{"formula": "Al2AsP", "sg": "R3m", "xc": "MACE-MPA-0+D3(BJ) (machine-learned potential)", "volume of the unit cell (hexagonal axes) [Å³]": 256.2, "number of formula units Z": 3}
{"formula": "In2AlGa3P6", "sg": "P1", "xc": "PET-OMAD-S (machine-learned potential)", "volume of the unit cell (Z = 1) [Å³]": 261.5}